Calculated properties

We ran r2SCAN on RuCuSn4 in I4/mcm and found that its modulus of the copper nuclear quadrupole coupling e²Qq/h is 28.4 MHz, its highest Cu NQR frequency is 14.2 MHz, its EFG V_zz (Sn) is 9.78 ×10²¹ V/m² and its η of the EFG at Sn is 0.90.
When cubic AlSb(110)/tetragonal CuInTe2(110) is calculated with r2SCAN+rVV10, the work of separation is 1.20 J/m^2, the shortest interatomic distance across the interface is 2.53 Å and the interface dipole barrier is 0.0406 eV.
When Ra3CoTa2O9 in P-3m1 is calculated with r2SCAN+U, the formation energy relative to the convex hull is 0.0 meV/atom, the calculated density is 9.62 g/cc and the heat of formation with spin-orbit effects included is -3.050 eV per atom.
We ran r2SCAN on ZrNiZn4 in Pmma and found that its average volume per atom is 14.8 Å³ per atom.
When SrSe3 in P21 is calculated with r2SCAN+rVV10, the electron DOS effective mass is 0.71 m0, the conduction band effective density of states N_c at 300 K is 1.5e+19 per cm³, the E_CB2 − E_CB1 is 0.58 eV, the effective mass of holes is 1.7 m0, the density of states effective mass of holes is 3.9 m0 and the effective density of states in the valence band at 300 K is 1.9e+20 per cm³.
When CoAlTeO6 in C2/c is calculated with r2SCAN+U, the mean Co Bader volume is 8.0 Å³, the mean Al Bader volume is 3.1 Å³, the mean Te Bader volume is 8.3 Å³ and the mean O Bader volume is 11.9 Å³.
When Mg4MnTa3N8 in R-3m is calculated with r2SCAN, the ε_1 at 633 nm is 5.7 and the imaginary part of the relative permittivity at 633 nm is 2.1.
We ran r2SCAN+rVV10 on YVSe4 in P-1 and found that its band gap pressure coefficient is -50.3 meV/GPa, its calculated slope of E_g versus the natural logarithm of volume is 0.96 eV, its calculated V(∂E_g^dir/∂V) is 1.25 eV and its B is 19.0 GPa.